r2SCAN run on Nb3AsS3 [P6_3/m] finished: density = 5.26 g/cm3, decomposition energy (negative if stable) = 55 meV atom⁻¹, cohesive energy = 5.56 eV/atom, density of states at the Fermi level = 0.32 per eV per atom
r²SCAN+rVV10 run on Sc3In2Te6 [C2/m] finished: density = 5.54 g/cm3, decomposition energy (negative if stable) = 42 meV atom⁻¹, cohesive energy = 4.06 eV/atom, density of states at the Fermi level = 0.29 per eV per atom
r²SCAN+rVV10 run on glassy Y0.72Al0.15Hf0.13O1.565 (remark: a learned potential made the glass) finished: density = 5.603 g/cm3, modulus of elasticity = 126.383 GPa, avg. CN of cations = 6.124, average bond length = 2.216 Å, ΔE_form = -3.752 eV/atom
r2SCAN run on ScIrSi [Pnma] finished: density = 9.23 g/cm3, decomposition energy (negative if stable) = -116 meV atom⁻¹, cohesive energy = 6.51 eV/atom, density of states at the Fermi level = 0.26 per eV per atom
HSE06 run on CuGa3P2S2 [P-4m2] finished: density = 4.202 g/cm3, mean nearest-neighbour (NN) spacing = 2.336 Å, a-axis lattice constant = 3.815 Å, unit-cell parameter c = 10.83 Å, ⟨d⟩ from the S site to its 4 NNs = 2.327 Å
r2SCAN run on SrCoPd [P21/m] finished: density = 6.54 g/cm3, decomposition energy (negative if stable) = 47 meV atom⁻¹, cohesive energy = 3.90 eV/atom, density of states at the Fermi level = 0.40 per eV per atom
r2SCAN run on Ti4N [C2/m] finished: density = 4.71 g/cm3, decomposition energy (negative if stable) = 14 meV atom⁻¹, cohesive energy = 5.57 eV/atom, density of states at the Fermi level = 0.48 per eV per atom
r2SCAN run on AgMg2GaTe4 [I-42m] finished: density = 4.74 g/cm3, decomposition energy (negative if stable) = 14 meV atom⁻¹, cohesive energy = 2.96 eV/atom
r2SCAN run on calcium ferrite-type MgAl2O4 [Pnma] finished: density = 3.95 g/cm3, decomposition energy (negative if stable) = 90 meV atom⁻¹, cohesive energy = 6.06 eV/atom [experimental value: MgAl2O4 (Fd-3m): cohesive energy = 6.101 eV per atom; MgAl2O4 (spinel, Fd-3m): density = 3.6 g/cm³ (296 K)]
LDA run on Sc12V8C19 [R-3m] finished: density = 4.63 g/cm3, decomposition energy (negative if stable) = 21 meV atom⁻¹, density of states at the Fermi level = 0.31 per eV per atom
r2SCAN run on CsHf3N4 [R-3m] finished: density = 10.51 g/cm3, decomposition energy (negative if stable) = 88 meV atom⁻¹, cohesive energy = 6.42 eV/atom, density of states at the Fermi level = 0.18 per eV per atom
a learned potential run on glassy Ge25Sb9Te66 finished: density = 5.523 g/cm3, number density of atoms = 29.345 atoms/nm³, ⟨r⟩ = 2.839